Computed values

1. UO3 in P6/mmm: r2SCAN+U magnetic moment 0.0 μB/atom
2. CaCu5-type LaCo5 in P6/mmm: DFT-r2SCAN magnetic moment 1.3 μB/atom [experiment: saturation moment per atom 1.22 μB]
3. BaHg2CdZn intermetallic in P4/nmm: DFT-r2SCAN magnetic moment 0.0 μB/atom
4. cobalt molybdenum nitride (Co7Mo9N16) in P-3m1: DFT-r2SCAN (remark: the magnetic order is undecided) magnetic moment 0.1 μB/atom
5. cesium palladium hydride (Cs3PdH) in Pm-3m: DFT-r2SCAN magnetic moment 0.0 μB/atom
6. sodium iron oxide (NaFe2O4) in Cm: DFT-r2SCAN magnetic moment 0.0 μB/atom
7. manganese molybdenum oxide (Mn3Mo2O8) in P1: DFT-r2SCAN magnetic moment 0.2 μB/atom
8. Sr5Sb2O2 in Pbam: r2SCAN+rVV10 magnetic moment 0.0 μB/atom
9. Li2LaCuAs2 in C2/m: DFT-PBE magnetic moment 0.0 μB/atom
10. lithium tantalum sulfide (Li3TaS4) in I-43m: DFT-HSE06 magnetic moment 0.0 μB/atom
11. ordered Ba1.5Ca0.5Si in P21/m: DFT-PBE magnetic moment 0.0 μB/atom
12. sodium mercury scandium oxide (NaHg2ScO4) in C2/m: DFT-r2SCAN magnetic moment 0.0 μB/atom
13. Na2SO4·H2O in P21: DFT-r2SCAN magnetic moment 0.0 μB/atom
14. Co9Ni7H4 in R3m: DFT-r2SCAN magnetic moment 1.0 μB/atom
15. strontium lead nitride (Sr2PbN) in Cmcm: rev-vdW-DF2 magnetic moment 0.0 μB/atom
16. Cs1 F6 Ga1 K1 Li1 in P42/mmc: DFT-r2SCAN magnetic moment 0.0 μB/atom
17. lithium calcium vanadium oxide (LiCaVO4) in I212121: DFT-r2SCAN magnetic moment 0.0 μB/atom
18. magnesium silver antimonide (MgAgSb) in P-62m: DFT-r2SCAN magnetic moment 0.0 μB/atom
19. lithium palladium hydride (Li2PdH2) in I4/mmm: DFT-r2SCAN magnetic moment 0.0 μB/atom
20. erbium copper silicide (Er2CuSi3) in Fmmm: DFT-PBE (remark: 4f moments left out) magnetic moment 0.0 μB/atom
21. Br1 Cl4 Rb1 in I4/mcm: DFT-PBE magnetic moment 0.0 μB/atom
22. Ca1 I1 La1 O2 in Cmcm: DFT-HSE06 magnetic moment 0.0 μB/atom
23. lithium tin fluoride (Li2SnF6) in P-31m: DFT-PBE magnetic moment 0.0 μB/atom
24. As1 Cs2 F7 in P4/nmm: DFT-r2SCAN magnetic moment 0.0 μB/atom